First-principles data

| compound | functional | remark | vibrational entropy at 300 K [k_B per atom] | zero-point vibrational energy (ZPVE) [meV per atom] |
|---|---|---|---|---|
| amorphous hafnium zirconium oxide (Hf0.6Zr0.4O2) | r2SCAN+rVV10 | a learned potential made the glass | 2.36 | 67.9 |
| amorphous Ge0.49Se0.39Sb0.12 | r2SCAN+rVV10 | a learned potential made the glass | 4.81 | 26.4 |
| amorphous tin zinc oxide (Zn/(Sn+Zn) = 0.37) | r2SCAN+rVV10 | a learned potential made the glass | 2.49 | 65.6 |
| amorphous Zr0.68Si0.32 | r²SCAN | a learned potential made the glass | 3.80 | 35.3 |
| amorphous Al67La33 oxide | r2SCAN+rVV10 | a learned potential made the glass | 2.16 | 77.5 |
| amorphous aluminum silicon boron oxynitride (Al0.37Si0.34B0.29O1.133N0.358) | r2SCAN+rVV10 | a learned potential made the glass | 1.48 | 109 |
| amorphous Ta0.5Ti0.35Bi0.15O2.17 | r2SCAN+rVV10 | a learned potential made the glass | 2.45 | 70.0 |
| amorphous aluminum silicon oxynitride (Al0.76Si0.24O0.679N0.627) | r2SCAN+rVV10 | a learned potential made the glass | 1.46 | 96.9 |
| amorphous Fe39Co31B30 | r²SCAN | a learned potential made the glass | 2.71 | 55.6 |
| a-Ge0.3In0.29Sn0.29Zn0.12Ox | r2SCAN+rVV10 | a learned potential made the glass | 2.45 | 69.0 |
| amorphous hafnium aluminum zirconium oxynitride (Hf0.8Al0.15Zr0.05O1.238N0.458) | r2SCAN+rVV10 | a learned potential made the glass | 2.35 | 70.8 |
| amorphous CH (atomic ratio C:H = 73:27, 2.521 g/cc) | r2SCAN+rVV10 | a learned potential made the glass; the glass is under strong stress | 0.463 | 214 |
| amorphous Se0.5As0.35Ge0.15 | r2SCAN+rVV10 | a learned potential made the glass | 4.79 | 28.0 |
| amorphous SiCNH (atomic ratio Si:C:N:H = 38:21:12:29, 2.510 g/cc) | r2SCAN+rVV10 | a learned potential made the glass | 1.073 | 141 |
| amorphous tin zinc oxide (Zn/(Sn+Zn) = 0.48) | r2SCAN+rVV10 | a learned potential made the glass | 2.56 | 64.2 |
| amorphous Sb0.39Se0.33Ge0.28 | r2SCAN+rVV10 | a learned potential made the glass | 5.16 | 23.5 |
| amorphous aluminum silicon oxynitride (Al0.65Si0.35O1.117N0.372) | r2SCAN+rVV10 | a learned potential made the glass | 1.52 | 97.8 |
| amorphous CH (atomic ratio C:H = 93:7, 2.408 g/cc) | r2SCAN+rVV10 | a learned potential made the glass | 0.611 | 176 |
| a-Ta0.43Al0.23Zr0.18Hf0.16Ox | r2SCAN+rVV10 | a learned potential made the glass | 2.24 | 74.7 |
| amorphous C48B42Si10 at 2.847 g/cm³ | r2SCAN+rVV10 | a learned potential made the glass; the glass is under strong stress | 0.817 | 134 |
| amorphous lanthanum aluminum oxynitride (La0.66Al0.34O1.167N0.222) | r2SCAN+rVV10 | a learned potential made the glass | 2.73 | 62.1 |
| amorphous Zr0.92La0.08Ox | r2SCAN+rVV10 | a learned potential made the glass | 2.31 | 66.9 |
| amorphous Sn0.51Ga0.39Zn0.1O1.7 | r2SCAN+rVV10 | a learned potential made the glass | 2.35 | 69.1 |
| amorphous B0.43Al0.32Si0.25O1.63 | r2SCAN+rVV10 | a learned potential made the glass; the cells have voids | 1.65 | 111 |
| amorphous Zr0.52Ba0.33Hf0.15O1.67 | r2SCAN+rVV10 | a learned potential made the glass | 2.78 | 59.8 |
| amorphous Se0.53Ge0.31Te0.16 | r2SCAN+rVV10 | a learned potential made the glass | 4.96 | 26.7 |
| amorphous Ni60Nb31Mo9 | r²SCAN | a learned potential made the glass | 3.85 | 33.3 |
| amorphous Hf0.54Ti0.22Ta0.13Zr0.11O2.06 | r2SCAN+rVV10 | a learned potential made the glass | 2.31 | 70.4 |
| amorphous LaYOx (La:Y = 61:39) | r2SCAN+rVV10 | a learned potential made the glass | 3.04 | 50.9 |
| amorphous Ge0.47S0.29Te0.24 | r2SCAN+rVV10 | a learned potential made the glass | 4.64 | 29.5 |
| amorphous S0.38As0.31Ge0.31 | r2SCAN+rVV10 | a learned potential made the glass | 4.03 | 35.7 |
| amorphous Sn0.76Mg0.24Ox | r2SCAN+rVV10 | a learned potential made the glass | 2.29 | 69.4 |